Calculated properties

ZrScAl (P3m1), 4 + 4 superlattice
functional: r2SCAN
energy of formation: -0.38 eV per atom

Li2CdGeCl6 (R3)
functional: HSE06
theoretical least direct gap: 4.35 eV
theoretical band gap with spin-orbit coupling: 4.10 eV